First-principles data

Within r2SCAN+rVV10, SrIn2Cl4 in C2/m is found to have an electron mass within layers of 0.71 m_e, an electron density of states mass of 0.68 m_e, an effective density of conduction states at 300 K of 1.4e+19 per cm³, a distance to the next conduction band of 0.58 eV, a hole mass of 1.6 m_e and a hole mass within layers of 2.1 m_e.
Within r2SCAN+rVV10, MnH2S2 in C2/m is found to have an electron mass within layers of 0.80 m_e, an electron density of states mass of 5.0 m_e, an effective density of conduction states at 300 K of 2.8e+20 per cm³, a distance to the next conduction band of its spin of 0.07 eV, a hole mass of 0.59 m_e and a hole mass within layers of 0.40 m_e.
C7H17NaO10 in P21 was studied in r2SCAN+rVV10, where its electron mass within layers equals 6.0 m_e, its electron density of states mass equals 10 m_e, its effective density of conduction states at 300 K equals 8e+20 per cm³, its distance to the next conduction band equals 0.06 eV, its hole mass equals 30 m_e and its hole mass within layers equals 33 m_e.
Within r2SCAN+rVV10, Sn3TeSeS in P21/m is found to have an electron mass within layers of 0.19 m_e, an electron density of states mass of 0.30 m_e, an effective density of conduction states at 300 K of 4e+18 per cm³, a distance to the next conduction band of 0.97 eV, a hole mass of 0.27 m_e and a hole mass within layers of 0.24 m_e.